With r²SCAN, we obtain for Fe3VSe4 (P-4) a vibrational entropy (50 K) of 36.8 J/(mol K), a vibrational entropy (100 K) of 96.0 J/(mol K), a vibrational entropy (200 K) of 197.6 J/(mol K), a vibrational entropy (298 K) of 268.8 J/(mol K), a vibrational entropy (600 K) of 403.2 J/(mol K) and a vibrational entropy (1000 K) of 504.0 J/(mol K).
With r2SCAN+U, we obtain for CaCoTeO6 (C2) a vibrational entropy (50 K) of 7.2 J/(mol K), a vibrational entropy (100 K) of 31.5 J/(mol K), a vibrational entropy (200 K) of 91.8 J/(mol K), a vibrational entropy (298 K) of 148.5 J/(mol K), a vibrational entropy (600 K) of 278.1 J/(mol K) and a vibrational entropy (1000 K) of 386.1 J/(mol K).
With r²SCAN, we obtain for LiSrAlF6 (P-31c) a vibrational entropy (50 K) of 17.1 J/(mol K), a vibrational entropy (100 K) of 54.9 J/(mol K), a vibrational entropy (200 K) of 133.2 J/(mol K), a vibrational entropy (298 K) of 199.8 J/(mol K), a vibrational entropy (600 K) of 339.3 J/(mol K) and a vibrational entropy (1000 K) of 449.1 J/(mol K).
Calculations on BaCaSn (Pnma) with r²SCAN yield a vibrational entropy (50 K) of 25.8 J/(mol K), a vibrational entropy (100 K) of 61.8 J/(mol K), a vibrational entropy (200 K) of 108.6 J/(mol K), a vibrational entropy (298 K) of 137.4 J/(mol K), a vibrational entropy (600 K) of 189.0 J/(mol K) and a vibrational entropy (1000 K) of 227.1 J/(mol K).
With r²SCAN, we obtain for Ca2ZrTiGe2O10 (P-1) a vibrational entropy (50 K) of 16 J/(mol K), a vibrational entropy (100 K) of 70 J/(mol K), a vibrational entropy (200 K) of 195 J/(mol K), a vibrational entropy (298 K) of 304 J/(mol K), a vibrational entropy (600 K) of 539 J/(mol K) and a vibrational entropy (1000 K) of 733 J/(mol K).
Calculations on high-temperature monoclinic BiPO4 with r²SCAN yield a vibrational entropy (50 K) of 13.2 J/(mol K), a vibrational entropy (100 K) of 39.6 J/(mol K), a vibrational entropy (200 K) of 86.4 J/(mol K), a vibrational entropy (298 K) of 123.6 J/(mol K), a vibrational entropy (600 K) of 206.4 J/(mol K) and a vibrational entropy (1000 K) of 276.6 J/(mol K). When BiPO4 (monoclinic, P21/c) is measured, the standard entropy is 123 J/(mol K).
Calculations on Sc2CrTeO8 (Cmmm) with r²SCAN yield a vibrational entropy (50 K) of 6 J/(mol K), a vibrational entropy (100 K) of 34 J/(mol K), a vibrational entropy (200 K) of 115 J/(mol K), a vibrational entropy (298 K) of 193 J/(mol K), a vibrational entropy (600 K) of 368 J/(mol K) and a vibrational entropy (1000 K) of 514 J/(mol K).
With r2SCAN+rVV10, we obtain for Y2SiCl2 (P-3m1) a vibrational entropy (50 K) of 13.0 J/(mol K), a vibrational entropy (100 K) of 50.5 J/(mol K), a vibrational entropy (200 K) of 115.5 J/(mol K), a vibrational entropy (298 K) of 160.5 J/(mol K), a vibrational entropy (600 K) of 244.5 J/(mol K) and a vibrational entropy (1000 K) of 307.5 J/(mol K).
With r²SCAN, we obtain for Sn2O(CN2) (Pccn) a vibrational entropy (50 K) of 21.0 J/(mol K), a vibrational entropy (100 K) of 54.0 J/(mol K), a vibrational entropy (200 K) of 109.2 J/(mol K), a vibrational entropy (298 K) of 151.2 J/(mol K), a vibrational entropy (600 K) of 237.0 J/(mol K) and a vibrational entropy (1000 K) of 306.6 J/(mol K).
Calculations on LaAu3Sc4O12 (Im-3) with r²SCAN yield a vibrational entropy (50 K) of 24 J/(mol K), a vibrational entropy (100 K) of 92 J/(mol K), a vibrational entropy (200 K) of 248 J/(mol K), a vibrational entropy (298 K) of 388 J/(mol K), a vibrational entropy (600 K) of 690 J/(mol K) and a vibrational entropy (1000 K) of 934 J/(mol K).
With r²SCAN, we obtain for CaMn4Al8 (I4/mmm) a vibrational entropy (50 K) of 12 J/(mol K), a vibrational entropy (100 K) of 72 J/(mol K), a vibrational entropy (200 K) of 214 J/(mol K), a vibrational entropy (298 K) of 325 J/(mol K), a vibrational entropy (600 K) of 538 J/(mol K) and a vibrational entropy (1000 K) of 701 J/(mol K).
With r2SCAN+rVV10, we obtain for AgBi2O3F (P21/m) a vibrational entropy (50 K) of 35.0 J/(mol K), a vibrational entropy (100 K) of 84.0 J/(mol K), a vibrational entropy (200 K) of 163.8 J/(mol K), a vibrational entropy (298 K) of 221.2 J/(mol K), a vibrational entropy (600 K) of 335.3 J/(mol K) and a vibrational entropy (1000 K) of 422.1 J/(mol K).
Calculations on TaW (Fd-3m) with r²SCAN yield a vibrational entropy (50 K) of 5.6 J/(mol K), a vibrational entropy (100 K) of 22.6 J/(mol K), a vibrational entropy (200 K) of 50.6 J/(mol K), a vibrational entropy (298 K) of 69.2 J/(mol K), a vibrational entropy (600 K) of 103.2 J/(mol K) and a vibrational entropy (1000 K) of 128.6 J/(mol K).
With r²SCAN, we obtain for hexagonal close-packed Lu a vibrational entropy (50 K) of 9.0 J/(mol K), a vibrational entropy (100 K) of 22.3 J/(mol K), a vibrational entropy (200 K) of 38.4 J/(mol K), a vibrational entropy (298 K) of 48.1 J/(mol K), a vibrational entropy (600 K) of 65.4 J/(mol K) and a vibrational entropy (1000 K) of 78.1 J/(mol K). As measured, Lu (P63/mmc) has a standard entropy of 50.96 J/(mol K) (hcp, 298.15 K).
Calculations on LuN (Fm-3m) with r²SCAN yield a vibrational entropy (50 K) of 3.6 J/(mol K), a vibrational entropy (100 K) of 13.4 J/(mol K), a vibrational entropy (200 K) of 32.4 J/(mol K), a vibrational entropy (298 K) of 47.4 J/(mol K), a vibrational entropy (600 K) of 78.8 J/(mol K) and a vibrational entropy (1000 K) of 103.4 J/(mol K).
Calculations on Al2GeBr8 (C2/m) with r2SCAN+rVV10 yield a vibrational entropy (50 K) of 111 J/(mol K), a vibrational entropy (100 K) of 229 J/(mol K), a vibrational entropy (200 K) of 383 J/(mol K), a vibrational entropy (298 K) of 482 J/(mol K), a vibrational entropy (600 K) of 668 J/(mol K) and a vibrational entropy (1000 K) of 806 J/(mol K).